Computed values

nickel orthogermanate (space group Fd-3m), temperature: 300, grain: 1 by Boltzmann equation in r2SCAN+U (remark: without scattering by spins) -> r2SCAN+U BTE lattice thermal conductivity κ_lat at 300 K, averaged over x, y and z 37.10 W/mK, minimum over directions of the lattice thermal conductivity κl at 300 K from Boltzmann transport using r2SCAN with a Hubbard U correction 37.10 W/mK, r2SCAN+U Boltzmann-transport phonon thermal conductivity anisotropy factor (highest/lowest direction) at T = 300 K 1.00, mean phonon thermal conductivity κph at 300 K and 1 nm grain size from the Boltzmann transport equation with r2SCAN+U force constants 1.65 W/mK